First-principles data

Within r2SCAN meta-GGA, Sn substituting for Ge in GeSi5 in Amm2 (1 in 12) is found to have a substitution energy E$_{sub}$ of 0.54 eV.